Simulation summary

Formula & Symmetry & Functional & Heat of formation [eV per atom] \\
\hline
Cu₄Au₃Ge & P4/mmm & r2SCAN meta-GGA & 0.01 \\